DFT results

CePd2P2 in I4/mmm / DFT-r2SCAN / E_above_hull: 9 meV/atom / energy of cohesion: 4.85 eV atom⁻¹ / DOS at E_F: 0.33 per eV per atom / γ_band: 3.95 mJ/(mol K²) / D_calc: 8.03 g/cc
ZrTaAs in Pnma / DFT-r2SCAN / E_above_hull: 0.0 meV/atom / energy of cohesion: 6.40 eV atom⁻¹ / DOS at E_F: 0.45 per eV per atom / γ_band: 3.15 mJ/(mol K²) / D_calc: 10.59 g/cc / formation energy with SOC: -0.897 eV atom⁻¹
orthorhombic CaCo2SiP in Fmm2 / PBEsol+DMFT / Sommerfeld coefficient: 10.755 mJ/(mol K²)
Sc5Rh4Sn in P4/mmm / DFT-r2SCAN / E_above_hull: 39 meV/atom / energy of cohesion: 5.48 eV atom⁻¹ / DOS at E_F: 0.30 per eV per atom / γ_band: 7.0 mJ/(mol K²) / D_calc: 7.02 g/cc / formation energy with SOC: -0.962 eV atom⁻¹
monoclinic Mg2PdF8 in C2/m / DFT-r2SCAN / vibrational entropy at 50 K: 13 J/(mol K) / vibrational entropy at 100 K: 53 J/(mol K) / vibrational entropy at 200 K: 145 J/(mol K) / vibrational entropy at 298 K: 226 J/(mol K) / vibrational entropy at 600 K: 395 J/(mol K) / vibrational entropy at 1000 K: 530 J/(mol K)
BaZn2F7 in P21/c / DFT-r2SCAN / E_above_hull: 0.0 meV/atom / energy of cohesion: 3.96 eV atom⁻¹ / DOS at E_F: 0.43 per eV per atom / γ_band: 10.2 mJ/(mol K²) / D_calc: 5.07 g/cc
orthorhombic PdGe / DFT-r2SCAN / E_above_hull: 0.0 meV/atom / energy of cohesion: 4.41 eV atom⁻¹ / DOS at E_F: 0.26 per eV per atom / γ_band: 1.22 mJ/(mol K²) / D_calc: 9.21 g/cc
Ni5AlSe8 in F-43m / DFT-r2SCAN / E_above_hull: 41 meV/atom / energy of cohesion: 3.80 eV atom⁻¹ / DOS at E_F: 0.35 per eV per atom / γ_band: 11.6 mJ/(mol K²) / D_calc: 6.01 g/cc
monoclinic La4GeSb2Te in P2/m / r2SCAN+rVV10 / E_above_hull: 25 meV/atom / energy of cohesion: 5.12 eV atom⁻¹ / DOS at E_F: 0.14 per eV per atom / γ_band: 2.56 mJ/(mol K²) / D_calc: 6.18 g/cc / formation energy with SOC: -1.487 eV atom⁻¹
tetragonal Cu2Au5In in I4/mmm / DFT-r2SCAN / E_above_hull: 49 meV/atom / energy of cohesion: 3.47 eV atom⁻¹ / DOS at E_F: 0.28 per eV per atom / γ_band: 5.28 mJ/(mol K²) / D_calc: 15.37 g/cc / formation energy with SOC: -0.062 eV atom⁻¹
trigonal Cs2KNiBr6 in P-3m1 / r2SCAN+U+rVV10 / E_above_hull: 107 meV/atom / DOS at E_F: 0.22 per eV per atom / γ_band: 5.2 mJ/(mol K²) / D_calc: 3.83 g/cc
tetragonal CsMn2P2 in I4/mmm / DFT-r2SCAN / E_above_hull: 0.0 meV/atom / energy of cohesion: 3.46 eV atom⁻¹ / DOS at E_F: 0.76 per eV per atom / γ_band: 9.00 mJ/(mol K²) / D_calc: 4.16 g/cc
Au2AgNiIn2 in P-4m2 / PBEsol+DMFT / Sommerfeld coefficient: 12.288 mJ/(mol K²)
tetragonal Y3Co2Zn in P4/mmm / PBEsol+DMFT / Sommerfeld coefficient: 19.494 mJ/(mol K²)
1T-PdSe2 / PBEsol+DMFT / Sommerfeld coefficient: 3.123 mJ/(mol K²)
monoclinic Mg4MnO5 in C2/m / r2SCAN+U / heat capacity at constant volume (50 K): 8 J/(mol K) / heat capacity at constant volume (100 K): 51 J/(mol K) / heat capacity at constant volume (200 K): 144 J/(mol K) / heat capacity at constant volume (298 K): 190 J/(mol K) / heat capacity at constant volume (600 K): 232 J/(mol K) / heat capacity at constant volume (1000 K): 243 J/(mol K)